* B-ditantalum pentoxide [C2/c, No. 15], at 300 K: r2SCAN meta-GGA cubic force at classical thermal amplitudes (% of harmonic) 14, percent 4-phonon contribution to τ⁻¹ of heat-carrying phonons 5, percentage of κ_lat carried by phonon coherences 5